Calculated properties

As1 S1 Sb2 Sc4 in P2/m by r2SCAN meta-GGA → interband ε2 (0.5 eV) 4.7, interband ε2 (0.75 eV) 7.7, interband ε2 (1 eV) 9.4, interband ε2 (1.25 eV) 11, interband ε2 (1.5 eV) 12, interband ε2 (2 eV) 11
brownmillerite Ca<sub>2</sub>Al<sub>2</sub>O<sub>5</sub>, O<sub>i</sub> defect by r²SCAN with HSE06 band edges (remark: further charges may be stable) → emission width at 300 K (electron capture at charge -1) 0.70 eV
Ag4 Al1 Ga1 Y6 in C2/m, +2.4% biaxial strain in the (010) plane, other dimensions held by HSE06 hybrid DFT → density of states within about 0.4 eV of the Fermi level 0.616 states/eV per atom, energy relative to the unstrained cell 12.55 meV/atom, mean in-plane stress, positive in tension 3.265 GPa
(0001) Pt3 Rh6 Sn1 surface in R-3m by r2SCAN meta-GGA → work function 5.03 eV
Fe6 Ga1 Ti1 in Cmmm by r2SCAN meta-GGA → interband ε2 (3 eV) 19, interband ε2 (5 eV) 7.2
O12 V1 W4 in Fmmm by r²SCAN+U → elastic constant (C44) 162 GPa, elastic constant (C55) 83.9 GPa, elastic constant (C66) 80.3 GPa
Be1 O4 Y2 in Pnma by r²SCAN, of the electrons alone, at long wavelengths → birefringence 0.033, refractive index 1.875
Ag6 F8 Pd1 in P-31m by r²SCAN shifted to the HSE06 gap → refractive index at long wavelengths 1.89, electronic permittivity 3.56, refractive index at 589 nm 1.96, birefringence at long wavelengths 0.009, birefringence at 589 nm 0.007, onset of direct absorption at 1 per μm 2.96 eV
C<sub>11</sub>H<sub>10</sub>N<sub>2</sub>O<sub>5</sub> in P-1 by HSE06 hybrid DFT → calculated least direct gap 3.61 eV, calculated band gap with spin-orbit coupling 3.55 eV
Al2 Cu2 Ni1 Pd1 Zr2 in P-4m2 by r2SCAN meta-GGA → mean interband ε2 from 800 to 2500 nm 32
Co1 In8 Sc2 in P4/mmm by DFT (PBEsol) → density of states within about 0.4 eV of the Fermi level 0.444 states/eV per atom, shear modulus (Hill average) 32.76 GPa, Young's modulus (Hill average) 85.67 GPa, elastic constant C11 128.0 GPa, elastic constant C12 46.66 GPa, elastic constant C13 48.57 GPa
N3 Ta1 Zn2 in Cmc2<sub>1</sub>, Al<sub>Zn</sub> defect by HSE06 hybrid DFT → transition level above valence band (+1/0) 3.16 eV, transition level below conduction band (+1/0) 0.33 eV, transition level above valence band (0/-1) 3.32 eV, transition level below conduction band (0/-1) 0.17 eV
Ca1 Ga4 Nb2 in I4/mmm by r2SCAN meta-GGA → unscreened plasma energy of free electrons 4.10 eV, least unscreened plasma energy over polarisations 3.73 eV, lowest plasmon 16.04 eV, sunlight absorbed by an opaque piece 47 %, daylight through a 10 nm film 27 %, width of hyperbolic range 0.00 eV
Np1 O4 Rb2 in I4/mmm, temperature: 300 by r²SCAN+U (remark: without scattering by spins) → lattice thermal conductivity in its best direction at 300 K by the Boltzmann equation in r2SCAN+U 5.38 W/(m K), mean lattice thermal conductivity with one isotope of each element at 300 K by the Boltzmann equation in r2SCAN+U 4.22 W/(m K), lattice thermal conductivity along a at 300 K by the Boltzmann equation in r2SCAN+U 5.38 W/(m K), lattice thermal conductivity along b at 300 K by the Boltzmann equation in r2SCAN+U 5.38 W/(m K), lattice thermal conductivity along c at 300 K by the Boltzmann equation in r2SCAN+U 1.85 W/(m K)
Ag2 S1 in P2<sub>1</sub>2<sub>1</sub>2 by r²SCAN+rVV10 → energy above hull 29 meV/atom, cohesive energy 3.22 eV/atom, density 6.81 g/cm³ [experiment: Ag2 S1 (P21/c): cohesive energy = 3.03 eV per atom (heats of formation); Ag2 S1 (α, monoclinic, P21/c): density = 7.3 g/cm³]
CsCl-type PdCu, at 300 K by r2SCAN meta-GGA → cubic forces at classical thermal displacements percent of harmonic 20, four phonon percent of heat carrying phonons scattering 9, tunnelling percent of conductivity 2
GaTe0.25S0.75 in P63/mmc, random alloy by HSE06 hybrid DFT → calculated band gap with spin-orbit coupling 2.10 eV, calculated least direct gap 2.24 eV, calculated gap bowing -0.86 eV
La3BeAlS7 in P63, Al vacancy, in the growth that favours it most by r²SCAN with HSE06 band edges (remark: further charges may be stable) → formation energy with Fermi level at valence band top (charge -1) 2.25 eV, formation energy with Fermi level at valence band top (charge -3) 3.42 eV
Au2 Fe1 Pd2 in I4/mmm by r2SCAN meta-GGA → absorption of a small sphere in water (400 to 700 nm) 18 μm²/μm³, absorption of a small sphere in water (700 to 1350 nm) 3.6 μm²/μm³
NiCuZn2 in Cmmm by r2SCAN meta-GGA → permittivity at 633 nm (ε1) -7.3, permittivity at 633 nm (ε2) 14
La2 Nb1 O6 Rb1 in C2/m by r2SCAN meta-GGA → field gradient Vzz (Rb) 6.06 ×10²¹ V/m², field gradient's asymmetry (Rb) 0.33, quadrupole coupling size (Rb) 19.6 MHz, highest NQR line (Rb) 9.96 MHz, field gradient Vzz (Nb) 9.12 ×10²¹ V/m², field gradient's asymmetry (Nb) 0.01
Cu3 Mo1 O6 in P-1 by r2SCAN meta-GGA (remark: the magnetic order is undecided) → magnetic moment 0.20 μB/atom
(010) As4 Ba2 In2 Sr1 surface in C2/m, 6.5 Å film by DFT-LDA (remark: doubtful: it includes the strain energy of another functional's geometry) → surface energy 0.76 J/m2
Cu1 Fe4 Pd15 in P4/mmm by r2SCAN meta-GGA → plasma frequency 5.31 eV, rms Fermi velocity 4.96 ×10⁵ m/s, resistivity times mean free path 11.8 ×10⁻¹⁶ Ω m², lowest plasma frequency 5.18 eV, highest plasma frequency 5.37 eV, resistivity times mean free path along best axis 10.8 ×10⁻¹⁶ Ω m²
Cd1 Hg4 S1 Se1 Te3 in Cm by PET-MAD-S 1.6+D3(BJ) (machine-learned potential) → lowest optical phonon at the zone centre (negative if imaginary) 11.77 cm⁻¹
Hg2 Mg1 S3 in Cmc2<sub>1</sub> by r²SCAN + spin-orbit coupling (remark: The undoped crystal's own electrons and holes change the coefficient by 10 μV/K or more up to 10¹⁸ per cm³ at 900 K, and the second set's often at heavier doping and lower temperature too. Those values hang on the gap, and on giving electrons and holes the same relaxation time. r2SCAN usually makes a gap too narrow. HSE06 gives these bands a gap of 1.74 eV) → undoped carriers of each sign (600 K) 4.2e+14 per cm³, undoped carriers of each sign (900 K) 3.6e+16 per cm³
Be1 Hg2 Te3 in Cmc2<sub>1</sub> by r²SCAN + spin-orbit coupling (remark: The undoped crystal's own electrons and holes change the coefficient by 10 μV/K or more up to 10¹⁸ per cm³ at 900 K, and the second set's often at heavier doping and lower temperature too. Those values hang on the gap, and on giving electrons and holes the same relaxation time. r2SCAN usually makes a gap too narrow. HSE06 gives these bands a gap of 0.93 eV) → undoped conductivity over relaxation time (a, 300 K) 8.9e-06 ×10¹⁸ per Ω m s, undoped conductivity over relaxation time (a, 600 K) 0.0076 ×10¹⁸ per Ω m s, undoped conductivity over relaxation time (a, 900 K) 0.095 ×10¹⁸ per Ω m s, undoped conductivity over relaxation time (b, 300 K) 7.9e-06 ×10¹⁸ per Ω m s, undoped conductivity over relaxation time (b, 600 K) 0.0072 ×10¹⁸ per Ω m s, undoped conductivity over relaxation time (b, 900 K) 0.094 ×10¹⁸ per Ω m s
Fm-3m Co2FeAl(111) on R-3m Bi(0001) by r²SCAN+rVV10 → work of separation 1.81 J/m², shortest distance across 2.63 Å, contact potential -0.160 eV
I-42d SiO2(001) on Ia-3 Pr2O3(100) by r²SCAN+rVV10 → work of separation 2.21 J/m², shortest distance across 1.58 Å, interface dipole 3.54 eV
In1 Sc1 Zr1 in P6<sub>3</sub>/mmc by r2SCAN meta-GGA → colour CIELAB (L*) 73, colour CIELAB (a*) 0.00, colour CIELAB (b*) 1, colour CIELAB (C*) 1
Sc1 Si4 Sr1 in Pbam by r2SCAN meta-GGA → states at the Fermi level per eV per atom of its element (Sr 4d) 0.34, states at the Fermi level per eV per atom of its element (Sc 3d) 0.60, states at the Fermi level per eV per atom of its element (Si 3p) 0.24
Al2 Ba5 Er2 O13 Zr1 in P6<sub>3</sub>/mmc by r2SCAN meta-GGA → bulk modulus 114 GPa